Computed values

According to r2SCAN on a learned potential's paths, migration of the La vacancy in orthorhombic LaScO$_{3}$ (space group Pnma) (ion charge: 3, path: the easiest) has an activation barrier for hopping of 3.32 eV.
According to r²SCAN, La1 Pt5 Si2 (space group Immm) has a maximum ρλ over the transport axes of 24.4 ×10⁻¹⁶ Ω m².
According to HSE, Mg2 S1 Se2 Zn1 (space group P2$_{1}$) has a calculated minimum vertical gap between the valence and conduction bands of 3.57 eV.
At the r²SCAN level, Ir1 Pt5 Rh4 (space group P-1) shows a ΔE$_{f}$ of -0.01 eV atom⁻¹.
According to r²SCAN, Ni1 S4 V2 (space group Fd-3m) has an average atomic basin volume of nickel from Bader analysis of 12.5 Å3, an average atomic basin volume of vanadium from Bader analysis of 9.3 Å3 and an average atomic basin volume of sulfur from Bader analysis of 21.4 Å3.
According to r2SCAN+rVV10, Ba4LaSbSe4 (space group I4/m) has a D$_{calc}$ of 5.21 g cm⁻³, a signed distance to the hull of all other phases (positive above) of 51 meV/atom and an E$_{coh}$ per atom of 4.84 eV atom⁻¹.
According to r²SCAN, Al3 B4 Gd1 O12 (space group R32) (at 600 kelvin) has an upper cut-off frequency enclosing 50% of the integrated spectral thermal conductivity κ(ω) of 126 cm⁻¹ and an upper cut-off frequency enclosing 90% of the integrated spectral thermal conductivity κ(ω) of 328 cm⁻¹.
According to AM05, MgZn3Se4 (space group R3m) has a lowest optical phonon frequency at Γ (imaginary shown as negative) of 36.12 cm⁻¹.
According to r2SCAN+rVV10, C10H7N3O5Zn (space group Cc) has a Pugh ratio (K/G) of 2.22, a longitudinal sound velocity v$_{L}$ of 4.95 km/s, a sound velocity v$_{T}$ (shear mode) of 2.62 km/s, an average sound speed v$_{avg}$ of 2.93 km/s, a Debye temperature θ$_{D}$ of 413 K and a minimum lattice thermal conductivity of 1.3 W/(m·K).
At the r2SCAN+rVV10 level, Ba3 Ge1 S5 (space group I4/mcm) (at 300 kelvin) shows a grain-interior phonon thermal conductivity parallel to a at 100 nm grain size of 0.66 W/(m·K), a κ$_{L}$ ∥ b (within one 100 nm grain) of 0.66 W/(m·K) and a grain-interior phonon thermal conductivity parallel to c at 100 nm grain size of 0.75 W/(m·K).
At the r2SCAN+rVV10 with HSE06 band edges level, Fd-3m ZnGa2O4(100) on Pnma SrHfO3(010) shows a valence band discontinuity ΔE$_{v}$ (positive if higher in ZnGa$_{2}$O$_{4}$) of -1.23 eV and a conduction band discontinuity ΔE$_{c}$ (positive if higher in ZnGa$_{2}$O$_{4}$) of -2.55 eV.
At the GGA-PBEsol level, Al6 Cu1 Ni1 Ru2 (space group Amm2) shows a mean density of states in a window of roughly ±0.2 eV centred on E$_{F}$ of 0.469 states/eV per atom.
According to r²SCAN, Nb on Hf's site next to interstitial N in monoclinic HfO2 (space group P21/c) (remark: Nb_Hf–N_i(-2) can rearrange into a lower defect; Nb_Hf–N_i(-3) can rearrange into a lower defect; Nb_Hf–N_i can rearrange into a lower defect) has a (-2/-3) triple acceptor level above the valence band of 4.08 eV.
According to r²SCAN, Ca3 Ni1 Pd6 Pt2 (space group R-3m) has a partial DOS of Ca 3d states at E$_{F}$ per eV and Ca atom of 0.11, a partial DOS of Ni 3d states at E$_{F}$ per eV and Ni atom of 0.69, a partial DOS of Pd 4d states at E$_{F}$ per eV and Pd atom of 0.63 and a partial DOS of Pt 5d states at E$_{F}$ per eV and Pt atom of 0.92.
At the r²SCAN level, Au1 Hf6 Sn1 (space group Pm-3) shows a DOS at the Fermi level of 0.51 per eV per atom.
At the r2SCAN+SOC level, n-type conduction in Ag3 F8 P1 (space group C222) shows a Seebeck coefficient at 600 K and a carrier concentration of 1e+18 cm⁻³ of -556 μV K⁻¹, a Seebeck coefficient at 600 K and a carrier concentration of 1e+19 cm⁻³ of -359 μV K⁻¹, a Seebeck coefficient at 600 K and a carrier concentration of 1e+20 cm⁻³ of -174 μV K⁻¹ and a Seebeck coefficient at 600 K and a carrier concentration of 1e+21 cm⁻³ of -44 μV K⁻¹.